Simulation summary

We ran r²SCAN+U+rVV10 on AgCoPO₄ in Pnma and found that its net moment per formula unit is 0.00 μB.
We ran r2SCAN on LiTl₃Mo₂O₈ in P6₃mc and found that its magnetic moment is 0.00 μB per formula unit.
We ran r2SCAN on UPt₆Ga in P4/mmm and found that its magnetic moment per formula unit is 0.00 μB.
When BaSrPbSi3O9 in P-1 is calculated with r2SCAN, the magnetic moment per formula unit is 0.00 μB.
We ran r2SCAN on double perovskite Ba2ScNbO6 in Fm-3m and found that its magnetic moment is 0.00 μB per formula unit.
We ran HSE06 on D019 Fe3Ga in P63/mmc and found that its magnetic moment is 8.05 μB/formula unit.
We ran r²SCAN+rVV10 on NaAlS₂ in I-42d and found that its total spin moment is 0.00 μB per formula unit.
We ran r2SCAN on Ti₄MoCo in P3m1 and found that its net magnetisation is 2.09 μB per formula unit.
We ran r2SCAN on BaCuSbTe₃ in Pmn2₁ and found that its magnetic moment is 0.00 μB per formula unit.
When Nb₅Ge₂B in I4/mcm is calculated with r2SCAN, the total magnetic moment is 0.00 μB/formula unit.
When MnPdSi in Pnma is calculated with r2SCAN, the net magnetic moment is 3.3 μB/formula unit.
We ran r2SCAN on NbRuAs in Pnma and found that its net moment per formula unit is 0.00 μB.